Computed values

K2Mn(OH)6 [R-3]
functional: r²SCAN+U
H 1s orbital occupancy per atom: 0.3
occupied H 1s band centre relative to the VBM: -4.97 eV

PdVS₂ (palladium vanadium sulfide) [Ibam, no. 72]
functional: r²SCAN+rVV10
enthalpy of formation: -0.8 eV per atom